## Cr4SnTe8 (R-3m)
r2SCAN+rVV10 results
elastic constant (C11): 70.1 GPa
elastic constant (C12): 21.7 GPa
elastic constant (C13): 24.4 GPa
elastic constant (C33): 35.2 GPa
elastic constant (C44): 19.8 GPa
elastic constant (C14): -7.4 GPa

## P1 Te1 Y2 (112̄0) surface (P6₃/mmc, no. 194), film thickness 10.1 Å
r²SCAN results
work function: 3.2 eV

## Al2 Mg2 Te5 (P3̄m1, no. 164)
PBEsol+D3 results
calculated band gap: 0.8 eV

## Ag1 Au3 Sr2 Zn4 (P4̄m2, no. 115)
r²SCAN results
permittivity at 633 nm (ε1): -13
permittivity at 633 nm (ε2): 14

## Na2 Ni1 S4 V1 (P1̄, no. 2)
r²SCAN results
electron density of states mass: 14 m_e
effective density of conduction states at 300 K: 1.4e+21 per cm³
distance to the next conduction band of its spin: 0.47 eV
hole mass: 2.4 m_e
hole density of states mass: 3.1 m_e
effective density of valence states at 300 K: 1.4e+20 per cm³

## Mo3 Nb2 Ta1 (010) surface (Amm2, no. 38), film thickness 4.8 Å
r²SCAN results
work function: 3.7 eV

## diplatinum silicide (P31m, no. 157), Sb on the Pt site (11-fold site), substituted fraction x = 1/18
mBEEF results
density of states within about 0.4 eV of the Fermi level: 0.195 states/eV per atom

## Cu2 Li1 P2 Y1 (P3̄m1, no. 164)
r2SCAN + spin-orbit coupling results
remark: The undoped crystal's own electrons and holes change the coefficient by 10 μV/K or more up to 10²⁰ per cm³ at 300 K, up to 10²¹ at 600 K and up to 10²¹ at 900 K, and the second set's often at heavier doping and lower temperature too. Those values, of which some even have their sign reversed, hang on the overlap, and on giving electrons and holes the same relaxation time. r2SCAN can close a real gap. HSE06 gives these bands no gap
undoped Seebeck coefficient (a, 300 K): 0 μV/K
undoped Seebeck coefficient (a, 600 K): 2 μV/K
undoped Seebeck coefficient (a, 900 K): 7 μV/K
undoped Seebeck coefficient (c, 300 K): -21 μV/K
undoped Seebeck coefficient (c, 600 K): -38 μV/K
undoped Seebeck coefficient (c, 900 K): -46 μV/K

## Cu2 S1 Si1 Te3 Zn1 (Cm, no. 8), 600 K
r²SCAN results
lattice thermal conductivity: 2.7 W/(m K)
isotopically pure lattice thermal conductivity: 2.8 W/(m K)
lattice thermal conductivity in 100 nm grains: 1.7 W/(m K)
lattice thermal diffusivity: 1.6 mm²/s
isochoric heat capacity: 1.68 MJ/(m³ K)
heat capacity weighted anharmonic linewidth percent of frequency: 5.0

## ordered Cd₀.₂Zn₀.₈S₀.₈Se₀.₂ (Imm2, no. 44)
optPBE-vdW results
formation energy: -0.8 eV per atom

## Ge1 K2 S5 Ti1 (Cmc2₁, no. 36)
r2SCAN+rVV10 results
energy above hull: 39 meV/atom
cohesive energy: 4.12 eV/atom
density: 2.74 g/cm³

## Pa1 Se4 Tl4 (C2/m, no. 12)
r2SCAN+rVV10 results
energy above hull: 0.0 meV/atom
cohesive energy: 3.89 eV/atom
density: 8.22 g/cm³
formation energy with spin-orbit coupling: -0.830 eV/atom

## C₂₀H₂₅NO₄ (P1, no. 1)
r2SCAN+rVV10 shifted to the HSE06 gap results
refractive index at 589 nm (at 48° from c): 1.54
refractive index at 589 nm (at 29° from a): 1.73
refractive index at 589 nm (at 42° from c): 1.86

## Chevrel-phase BaMo₆S₈
r²SCAN results
mean spins with what they induce (Mo): 0.29 μB

## potassium hydroxide (112̄) surface (P2₁/c, no. 14), H termination above O
r²SCAN results
outer atoms move out from slab middle (H): 0.30 Å

## Bi1 Cs1 S2 (R3m, no. 160)
PET-OMat-S (machine-learned potential) results
lowest optical phonon at the zone centre (negative if imaginary): 37.50 cm⁻¹